Simulation summary

With r2SCAN meta-GGA, we obtain for CaLaPd4Si4 in P4/mmm a Re(ε) at 633 nm of -7.1 and an imaginary dielectric function ε_2(633 nm) of 8.9.

Calculations on HfZr5P6 in C2/m with r2SCAN meta-GGA yield a Re(ε) at 633 nm of -0.71 and an imaginary dielectric function ε_2(633 nm) of 7.0.

Calculations on magnesium aluminate in R3m with r2SCAN meta-GGA yield a calculated band gap of 5.36 eV.

Calculations on Ba3AuZn in P21/m with r2SCAN meta-GGA yield a cell volume per atom of 42.3 Å3/atom.

With r2SCAN meta-GGA, we obtain for Rh3Pt5 in P4/mmm (remark: metallic, and in good metals electrons carry most of the heat) a bulk modulus divided by modulus of rigidity of 2.54, a longitudinal sound velocity v_L of 4.66 km s⁻¹, a shear wave velocity of 2.37 km s⁻¹, a mean acoustic wave velocity of 2.65 km s⁻¹, a θ_Debye of 322 K and a glass limit of κ_lat of 0.87 W/(m K).

Calculations on p-type conduction in NaBaP in P-62m with r²SCAN with spin–orbit coupling yield a Seebeck coefficient S at T = 900 K and doping concentration 1e+18 cm⁻³ of 647 μV/K, a Seebeck coefficient S at T = 900 K and doping concentration 1e+19 cm⁻³ of 454 μV/K, a Seebeck coefficient S at T = 900 K and doping concentration 1e+20 cm⁻³ of 273 μV/K and a Seebeck coefficient S at T = 900 K and doping concentration 1e+21 cm⁻³ of 157 μV/K.

With r2SCAN meta-GGA, we obtain for PrCoGe in P4/nmm a modulus of rigidity (G) of 43 GPa and a Young's modulus E of 108 GPa.

Calculations on Sr2SnGe in P21/m with r2SCAN meta-GGA yield a DOS at E_F with SOC of 0.33 per eV per atom.

Calculations on PNSe in I212121 with DFT (PBEsol) yield an ε_s of 10.1.

Calculations on Ir3Ga7 in Im-3m with r2SCAN meta-GGA (remark: metallic, and in good metals electrons carry most of the heat) yield a bulk modulus divided by modulus of rigidity of 3.00, a longitudinal sound velocity v_L of 4.28 km s⁻¹, a shear wave velocity of 2.06 km s⁻¹, a mean acoustic wave velocity of 2.31 km s⁻¹, a θ_Debye of 268 K and a glass limit of κ_lat of 0.71 W/(m K).

Calculations on CsS3 in P-1 with r²SCAN+rVV10 yield a pressure derivative of the band gap of -84.5 meV/GPa, a calculated dE_g/d ln V of 1.28 eV, a calculated direct-gap volume deformation potential a_V of 0.36 eV and a bulk modulus of 15.2 GPa.

With r2SCAN meta-GGA, we obtain for HfMoMn in Imma a worst-axis resistivity scaling figure of merit ρ_0 × λ of 33.8 ×10⁻¹⁶ Ω m².